DFT results

compound	space group	functional	result
Ag₃NSeO₃	R3c	r²SCAN	specific heat capacity at constant volume cV (T = 298 K) 0.347 J/(g K)
Cu2SCl	R3m	r²SCAN	calculated band gap Eg 0.00 eV
tin arsenide	R3̄m	HSE	net magnetic moment μ 0.00 μ_B/atom
Ga₄NiSm	Cmcm	r²SCAN	Sm 5d partial density of states at the Fermi level per eV per Sm atom 0.43; Ni 3d partial density of states at the Fermi level per eV per Ni atom 0.32; Ga 4s partial density of states at the Fermi level per eV per Ga atom 0.049; Ga 4p partial density of states at the Fermi level per eV per Ga atom 0.21